Computed values

## Mo2SiO5 (I41/amd)
r²SCAN results
unit cell volume: 395.8 Å³
number of formula units Z: 4
volume per atom: 12.37 Å³

## AlV2C MAX phase
r2SCAN, at 300 K with vibrations results
unit cell volume: 95.52 Å³
number of atoms in the cell: 8
volume per atom: 11.94 Å³

## HfTiSi2 (Pmc21)
PET-OMat-S (machine-learned potential) results
cell volume (8 atoms): 129.1 Å³

## LiNaAs2Se4 (Cm, no. 8)
GGA-PBEsol results
cell volume (16 atoms): 358.7 Å³
volume per atom: 22.42 Å³

## In2PAs (R3m)
GGA-PBE results
conventional cell volume (hexagonal axes): 335.9 Å³
number of atoms in the cell: 12

## Al6Rh3NiNb2 (I4mm, no. 107)
PET-OMat-S (machine-learned potential) results
unit cell volume (Z = 2): 346.3 Å³

## hexagonal close-packed Li
HSE results
unit-cell volume (2 atoms): 41.32 Å³

## Fe2AlGe (I4/mmm)
PET-OMat-S (machine-learned potential) results
unit cell volume: 376.6 Å³
number of atoms in the cell: 32

## TiMoS3Se (R3m)
GFN1-xTB (tight binding) results
remark: doubtful: it relaxed to a cell whose proportions differ from the given one's by over 8%
conventional cell volume (hexagonal axes, Z = 3): 322.5 Å³

## K3VO4 (I-42m)
r²SCAN results
cell volume (16 atoms): 321.4 Å³
volume per atom: 20.09 Å³

## AlInB2P4 (Pmm2, no. 25)
r2SCAN+SOC results
conventional cell volume: 134.7 Å³
number of atoms in the cell: 8
volume per atom: 16.84 Å³

## NiPtMo (Imm2, no. 44)
GGA-PBEsol results
unit cell volume (6 atoms): 80.85 Å³

## Al3Hg3S3IBr2 (P31m, no. 157)
r²SCAN results
volume of the unit cell (Z = 1): 346.6 Å³

## Pb2SSe (R-3m, no. 166)
GGA-PBEsol results
unit cell volume (hexagonal axes, 12 atoms): 323.5 Å³

## Ta2HfC (Cmmm, no. 65)
PET-MAD-S 1.6 (machine-learned potential) results
unit cell volume (Z = 2): 128.4 Å³

## Ca3LiAsO6 (R-3c, no. 167)
r²SCAN results
cell volume (hexagonal axes): 752.4 Å³
number of formula units Z: 6
volume per atom: 11.40 Å³

## V2K2O5 (Cc, no. 9)
r2SCAN+U results
unit cell volume: 571.0 Å³
number of formula units Z: 4
volume per atom: 15.86 Å³

## SbAs3Se6 (P21/m)
r2SCAN+rVV10 results
unit-cell volume: 513.2 Å³
number of atoms in the cell: 20

## NbTaAs2Se2 (C2/c, no. 15)
PET-OMat-S (machine-learned potential) results
volume of the conventional unit cell: 457.8 Å³
number of atoms in the cell: 24

## TiCaF6 (R-3m, no. 166)
PET-MAD-S 1.6 (machine-learned potential) results
conventional cell volume (hexagonal axes): 287.2 Å³
number of atoms in the cell: 24

## KFeHf2O6 (Amm2)
GGA-PBE results
conventional cell volume (20 atoms): 280.6 Å³

## Bi2O3 (P-3m1, no. 164)
r²SCAN results
cell volume V (5 atoms): 121.8 Å³
volume per atom: 24.35 Å³

## Mg2SeTe (P4/mmm)
LAK results
unit cell volume: 96.24 Å³
number of formula units Z: 1

## portlandite CaH2O2
PET-OMat-S+D3(BJ) (machine-learned potential) results
unit cell volume: 52.87 Å³
number of atoms in the cell: 5